Formula & Space group & Functional & Result \\
\hline
LuBiCl6 & Pmn21 & r2SCAN+rVV10 & unit-cell volume (Z = 2) 384.0 Å³; volume per atom 24.00 Å³ \\
KInS2 & C2/c & RPBE & conventional cell volume 2001 Å³; number of atoms in the cell 64 \\
wakefieldite (yttrium orthovanadate) & - & PBEsol & unit cell volume 315.4 Å³; number of formula units Z 4; volume per atom 13.14 Å³ \\
Y2Pt2Cd & C2/m & r2SCAN & unit-cell volume (Z = 2) 217.4 Å³ \\
Ag2Ru2O7 & Fd-3m & r2SCAN+U & unit-cell volume (Z = 8) 1030 Å³ \\
Cs3TaTe4 & P-421c & PBE & unit cell volume 815.7 Å³; number of formula units Z 2 \\
beta-germanium nitride & - & PBEsol & volume of the conventional unit cell (14 atoms) 173.0 Å³ \\
RbMoF4 & P21/c & r2SCAN & volume of the conventional unit cell (48 atoms) 823.2 Å³; volume per atom 17.15 Å³ \\
ScMnRu & Imma & r2SCAN & volume of the conventional unit cell 194.0 Å³; number of formula units Z 4; volume per atom 16.17 Å³ \\
AgGa2O4H & R-3m & r2SCAN+rVV10 & unit-cell volume (hexagonal axes, Z = 3) 243.1 Å³; volume per atom 10.13 Å³ \\
SrLa2SnO6 & P21/c & PBEsol & unit cell volume (Z = 2) 309.5 Å³ \\
Rb6Au2Se & R-3m & r2SCAN+rVV10 & unit cell volume (hexagonal axes, Z = 3) 1272 Å³; volume per atom 47.11 Å³ \\
CaF2-type Al2Pt & - & PBEsol & volume of the conventional unit cell 205.8 Å³; number of atoms in the cell 12 \\
calcium fluoride & Fm-3m & LDA & unit cell volume (Z = 4) 151.0 Å³; volume per atom 12.59 Å³ \\
FeNi2ZnN & P4/mmm & r2SCAN & unit cell volume 53.27 Å³; number of formula units Z 1; volume per atom 10.65 Å³ \\
TiNbCo4 & F-43m & PBE & cell volume (24 atoms) 297.8 Å³; volume per atom 12.41 Å³ \\
dinickel silicide & P-62m & r2SCAN & cell volume V 96.14 Å³; number of atoms in the cell 9 \\
Zr3RhCu2 & Cmmm & PBEsol & conventional cell volume 203.3 Å³; number of atoms in the cell 12 \\
In5GaAlAsSb6 & Cm & PET-MAD-S 1.6 (machine-learned potential) & unit cell volume 900.0 Å³; number of atoms in the cell 28 \\
PtPdTe3Se & P3m1 & r2SCAN & unit cell volume 144.8 Å³; number of formula units Z 1 \\
Cs2CaMgBi2 & P-4m2 & PET-MAD-S 1.6 (machine-learned potential) & unit cell volume 253.2 Å³; number of formula units Z 1; volume per atom 42.20 Å³ \\
cubic sodium bismuthide & - & PBEsol & volume of the conventional unit cell (16 atoms) 437.9 Å³; volume per atom 27.37 Å³ \\
ReMoO6 & P2/m & PBE & cell volume V (24 atoms) 359.8 Å³ \\
Sr2AgCuBiAs & Cm & PBEsol & unit-cell volume 613.3 Å³; number of formula units Z 4; volume per atom 25.55 Å³ \\